Calculated properties

Crystal, Space group, Theory, Result, observed
trigonal Ti4Pt2Cu3, "P-3m1, No. 164", r²SCAN, energy above hull 88 meV/atom; cohesive energy 5.10 eV/atom; states at Fermi level 0.74 per eV per atom; unenhanced Sommerfeld coefficient 15.66 mJ/(mol K²); density 9.53 g/cm³; formation energy with spin-orbit coupling -0.460 eV/atom, -
CoNi, I41/amd, r²SCAN, energy above hull 17 meV/atom; cohesive energy 4.70 eV/atom; states at Fermi level 0.76 per eV per atom; unenhanced Sommerfeld coefficient 3.60 mJ/(mol K²); density 9.19 g/cm³, -
orthorhombic LaScZn3, "Cmcm, No. 63", r²SCAN, energy above hull 63 meV/atom; cohesive energy 2.81 eV/atom; states at Fermi level 0.74 per eV per atom; unenhanced Sommerfeld coefficient 8.70 mJ/(mol K²); density 5.98 g/cm³, -
SrPd2SbAs, I4/mmm, r²SCAN, energy above hull 20 meV/atom; cohesive energy 3.91 eV/atom; states at Fermi level 0.40 per eV per atom; unenhanced Sommerfeld coefficient 4.65 mJ/(mol K²); density 7.54 g/cm³; formation energy with spin-orbit coupling -0.826 eV/atom, -
orthorhombic ZrVIr, "Imma, No. 74", r²SCAN, energy above hull 0.0 meV/atom; cohesive energy 6.58 eV/atom; states at Fermi level 0.63 per eV per atom; unenhanced Sommerfeld coefficient 4.47 mJ/(mol K²); density 11.28 g/cm³; formation energy with spin-orbit coupling -0.757 eV/atom, -
Ca2YIn9, P4/mmm, r²SCAN, energy above hull 23 meV/atom; cohesive energy 2.94 eV/atom; states at Fermi level 0.43 per eV per atom; unenhanced Sommerfeld coefficient 12.2 mJ/(mol K²); density 6.59 g/cm³, -
orthorhombic Mn2Pd8Te, "Immm, No. 71", r²SCAN, energy above hull 72 meV/atom; cohesive energy 4.08 eV/atom; states at Fermi level 0.36 per eV per atom; unenhanced Sommerfeld coefficient 9.3 mJ/(mol K²); density 10.13 g/cm³; formation energy with spin-orbit coupling -0.293 eV/atom, -
orthorhombic CuSb, "Cmcm, No. 63", r²SCAN, energy above hull 72 meV/atom; cohesive energy 3.15 eV/atom; states at Fermi level 0.32 per eV per atom; unenhanced Sommerfeld coefficient 1.52 mJ/(mol K²); density 7.33 g/cm³; formation energy with spin-orbit coupling 0.074 eV/atom, -
Ti5Sn2P2, Cmce, r²SCAN, energy above hull 55 meV/atom; cohesive energy 4.91 eV/atom; states at Fermi level 0.37 per eV per atom; unenhanced Sommerfeld coefficient 7.83 mJ/(mol K²); density 5.81 g/cm³; formation energy with spin-orbit coupling -0.831 eV/atom, -
Y13Sc3, Amm2, r²SCAN, energy above hull 27 meV/atom; cohesive energy 4.08 eV/atom; states at Fermi level 0.86 per eV per atom; unenhanced Sommerfeld coefficient 32.3 mJ/(mol K²); density 4.18 g/cm³, -
tetragonal BaMg4Ge2, "P4_2/mnm, No. 136", r²SCAN, energy above hull 51 meV/atom; cohesive energy 2.76 eV/atom; states at Fermi level 0.36 per eV per atom; unenhanced Sommerfeld coefficient 5.88 mJ/(mol K²); density 3.72 g/cm³, -
monoclinic SrIrSb, "C2/m, No. 12", r2SCAN+rVV10, energy above hull 107 meV/atom; cohesive energy 4.80 eV/atom; states at Fermi level 0.29 per eV per atom; unenhanced Sommerfeld coefficient 2.04 mJ/(mol K²); density 8.54 g/cm³; formation energy with spin-orbit coupling -0.670 eV/atom, -
LaNiZn, Pnma, r²SCAN, energy above hull 5 meV/atom; cohesive energy 3.71 eV/atom; states at Fermi level 0.69 per eV per atom; unenhanced Sommerfeld coefficient 4.86 mJ/(mol K²); density 7.48 g/cm³, -
monoclinic Hf6CN5, "C2/m, No. 12", r²SCAN, energy above hull 11 meV/atom; cohesive energy 7.60 eV/atom; states at Fermi level 0.25 per eV per atom; unenhanced Sommerfeld coefficient 7.1 mJ/(mol K²); density 13.58 g/cm³; formation energy with spin-orbit coupling -1.785 eV/atom, -
tetragonal Y2CoRh, "P4/mmm, No. 123", r²SCAN, energy above hull 48 meV/atom; cohesive energy 5.09 eV/atom; states at Fermi level 0.36 per eV per atom; unenhanced Sommerfeld coefficient 3.44 mJ/(mol K²); density 7.15 g/cm³, -
BiSc4Se3, Pmmm, r²SCAN, energy above hull 71 meV/atom; cohesive energy 4.77 eV/atom; states at Fermi level 0.60 per eV per atom; unenhanced Sommerfeld coefficient 11.28 mJ/(mol K²); density 5.88 g/cm³; formation energy with spin-orbit coupling -1.512 eV/atom, -
cubic ZrRuIrIn, "F-43m, No. 216", r²SCAN, energy above hull 0.0 meV/atom; cohesive energy 6.04 eV/atom; states at Fermi level 0.07 per eV per atom; unenhanced Sommerfeld coefficient 0.68 mJ/(mol K²); density 12.27 g/cm³; formation energy with spin-orbit coupling -0.655 eV/atom, -
orthorhombic vanadium disilicide (VSi2), "Fddd, No. 70", r²SCAN, energy above hull 25 meV/atom; cohesive energy 5.11 eV/atom; states at Fermi level 0.43 per eV per atom; unenhanced Sommerfeld coefficient 3.00 mJ/(mol K²); density 4.74 g/cm³, "VSi2 (P6222): Sommerfeld coefficient = 6.06 mJ/(mol K²) (low-temperature specific heat); VSi2 (hexagonal, P6222): density = 4.7 g/cm³"
trigonal Li3Cu4Ga2, "P-3m1, No. 164", r²SCAN, energy above hull 24 meV/atom; cohesive energy 3.07 eV/atom; states at Fermi level 0.28 per eV per atom; unenhanced Sommerfeld coefficient 5.94 mJ/(mol K²); density 6.09 g/cm³, -
tetragonal YbRh2Ge2, "I4/mmm, No. 139", r²SCAN, energy above hull 0.0 meV/atom; cohesive energy 5.04 eV/atom; states at Fermi level 0.49 per eV per atom; unenhanced Sommerfeld coefficient 5.80 mJ/(mol K²); density 9.95 g/cm³; formation energy with spin-orbit coupling -0.909 eV/atom, -
YRh5InAs2, P4/mmm, r²SCAN, energy above hull 53 meV/atom; cohesive energy 5.08 eV/atom; states at Fermi level 0.54 per eV per atom; unenhanced Sommerfeld coefficient 11.43 mJ/(mol K²); density 9.75 g/cm³, -
rhombohedral Pt3AgB, "R-3m, No. 166", r²SCAN, energy above hull 18 meV/atom; cohesive energy 5.46 eV/atom; states at Fermi level 0.40 per eV per atom; unenhanced Sommerfeld coefficient 4.70 mJ/(mol K²); density 16.11 g/cm³; formation energy with spin-orbit coupling -0.211 eV/atom, -
tetragonal HfPd9Zn2, "P4/mmm, No. 123", r²SCAN, energy above hull 44 meV/atom; cohesive energy 4.37 eV/atom; states at Fermi level 0.83 per eV per atom; unenhanced Sommerfeld coefficient 23.6 mJ/(mol K²); density 11.7 g/cm³; formation energy with spin-orbit coupling -0.515 eV/atom, -
orthorhombic Sc5Si2Bi2, "Cmce, No. 64", r²SCAN, energy above hull 0.0 meV/atom; cohesive energy 4.63 eV/atom; states at Fermi level 0.57 per eV per atom; unenhanced Sommerfeld coefficient 12.15 mJ/(mol K²); density 5.79 g/cm³; formation energy with spin-orbit coupling -0.835 eV/atom, -
hexagonal Sr3AgAl3Ge2, "P-62m, No. 189", r²SCAN, energy above hull 69 meV/atom; cohesive energy 3.42 eV/atom; states at Fermi level 0.21 per eV per atom; unenhanced Sommerfeld coefficient 4.41 mJ/(mol K²); density 4.63 g/cm³, -
Sc2VFe5B2, P4/mbm, r²SCAN, energy above hull 208 meV/atom; cohesive energy 5.03 eV/atom; states at Fermi level 0.58 per eV per atom; unenhanced Sommerfeld coefficient 13.7 mJ/(mol K²); density 6.17 g/cm³, -
Cu5ZnIn2, P4/mmm, r²SCAN, energy above hull 79 meV/atom; cohesive energy 3.21 eV/atom; states at Fermi level 0.22 per eV per atom; unenhanced Sommerfeld coefficient 4.16 mJ/(mol K²); density 8.99 g/cm³, -
InHfSe2, R3m, r2SCAN+rVV10, energy above hull 90 meV/atom; cohesive energy 4.75 eV/atom; states at Fermi level 0.43 per eV per atom; unenhanced Sommerfeld coefficient 4.00 mJ/(mol K²); density 7.41 g/cm³; formation energy with spin-orbit coupling -1.065 eV/atom, -
hexagonal Ti4GaC2P, "P-6m2, No. 187", r²SCAN, energy above hull 47 meV/atom; cohesive energy 6.00 eV/atom; states at Fermi level 0.50 per eV per atom; unenhanced Sommerfeld coefficient 9.44 mJ/(mol K²); density 5.00 g/cm³, -
Ba2YbIrO6, Fm-3m, r²SCAN, energy above hull 0.0 meV/atom; cohesive energy 5.57 eV/atom; states at Fermi level 0.29 per eV per atom; unenhanced Sommerfeld coefficient 6.9 mJ/(mol K²); density 8.53 g/cm³; formation energy with spin-orbit coupling -2.566 eV/atom, -
orthorhombic Tm9Fe10Ge10, "Immm, No. 71", r²SCAN, energy above hull 38 meV/atom; states at Fermi level 0.48 per eV per atom; unenhanced Sommerfeld coefficient 32.5 mJ/(mol K²); density 9.24 g/cm³; net moment without 4f moments 0.00 μB per formula unit, -
hexagonal Sc3Ru2RhAl3, "P-62m, No. 189", r²SCAN, energy above hull 90 meV/atom; cohesive energy 5.26 eV/atom; states at Fermi level 0.72 per eV per atom; unenhanced Sommerfeld coefficient 15.21 mJ/(mol K²); density 5.70 g/cm³, -